DFT results

Calculations on WMoIrAg [Pmm2] with DFT-PBEsol yield a phonon-limited resistivity at 300 K of 28 μΩ cm.
With PBE force theorem, we obtain for manganese sulfide [P6$_3$/mmc] (transition: Néel) a Curie-Weiss temperature by the force theorem of -1630 K, a magnon bandwidth by the force theorem of 155 meV and a magnon speed by the force theorem of 71.9 km/s. Measurements on MnS (Fm-3m) find a Curie-Weiss temperature of -528 K (fcc magnetic ion lattice).